Simulation summary

We ran r2SCAN on BaCu₉Au₄ [#140] and found that its average volume per atom is 15.8 Å^3/atom. When V₃WFe₂ [#65] is calculated with r2SCAN, the average volume per atom is 13.3 Å^3/atom. When La₂Cu₃Al₅ [#72] is calculated with r2SCAN, the average volume per atom is 19.2 Å^3/atom. We ran PET-OMAD-S (machine-learned potential) on TaAu [P4/nmm] (-1.2% uniaxial strain along [100]) and found that its average volume per atom is 17.1 Å^3/atom.